Formula; Space group; Theory; Result
Na₃Lu₄YAg₂O₁₀; P3̄m1; r²SCAN; "unit cell volume 285.8 Å³; number of atoms in the cell 20; volume per atom 14.29 Å³"
Fe2VSn; I4/mmm; GGA-PBE; unit cell volume (8 atoms) 108.8 Å³
Zr4NiCo; I422; r²SCAN; "unit cell volume (12 atoms) 218.7 Å³; volume per atom 18.23 Å³"
Y₂Pd₂In; P4/mbm; CHGNet 0.3.0 (machine-learned potential); "conventional cell volume 225.4 Å³; number of atoms in the cell 10"
Sn4S7Te; R3m; SevenNet-l3i5 (machine-learned potential); "cell volume (hexagonal axes) 926.7 Å³; number of formula units Z 3"
TiNbC₂; Fd3̄m; PET-OMat-S (machine-learned potential); "cell volume 692.6 Å³; number of formula units Z 16"
ZnSnAs2; P-4m2; r²SCAN+rVV10; unit cell volume (4 atoms) 99.76 Å³
wurtzite BeO; P6₃mc; GGA-PBE; "unit cell volume 27.93 Å³; number of formula units Z 2; volume per atom 6.983 Å³"
VCo2Ga; Fm-3m; GGA-PBEsol; "unit cell volume (Z = 4) 183.5 Å³; volume per atom 11.47 Å³"
high-temperature hexagonal BaAl₂O₄; -; GGA-PBEsol; "unit-cell volume (14 atoms) 206.8 Å³; volume per atom 14.77 Å³"
Cd₂Al₃GaTe₈; C2; r²SCAN; "volume of the conventional unit cell 924.6 Å³; number of atoms in the cell 28"
MgZn₃O₄; P4̄3m; rigid-ion Morse (force field); "unit cell volume 94.15 Å³; number of formula units Z 1"